Computed values

ZnPdCaBa [R3m]
functional: r²SCAN+rVV10
conventional cell volume (hexagonal axes, 12 atoms): 388.7 Å³

wadsleyite (magnesium orthosilicate)
functional: r2SCAN
conventional cell volume: 535.7 Å³
number of atoms in the cell: 56

Co2Nd5O12 [C2/m]
functional: HSE06
conventional cell volume (Z = 2): 525.2 Å³
volume per atom: 13.82 Å³

W3NbS7Se [P3m1]
functional: PBE+D3(BJ)
unit cell volume (Z = 1): 215.4 Å³